* Ag2HgGeS2Se2 (P1): PET-OMat-S+D3(BJ) (machine-learned potential) unit cell volume 194.1 Å³, number of formula units Z 1
* CdSe4TeZn4 (C2): Stillinger-Weber (force field) unit cell volume 496.3 Å³, number of formula units Z 2
* MoO4Sn (Cmmm): PBE unit cell volume 146.3 Å³, number of formula units Z 2
* Ge8Ir6MoW (R3): PBEsol unit cell volume (hexagonal axes) 722.9 Å³, number of formula units Z 3, volume per atom 15.06 Å³
* Br4Cs2I2S (I4/mmm): r2SCAN unit cell volume 673.4 Å³, number of formula units Z 2, volume per atom 37.41 Å³
* Ni3Ag2CuSn2 (Pm): MACE-MPA-0 (machine-learned potential) unit cell volume (8 atoms) 121.3 Å³
* Gd2MoO3(SeO3)3 (P-1): r2SCAN unit cell volume 486.7 Å³, number of formula units Z 2, volume per atom 13.52 Å³
* CdCs2F6K (C2/m): HSE06 unit cell volume 413.8 Å³, number of atoms in the cell 20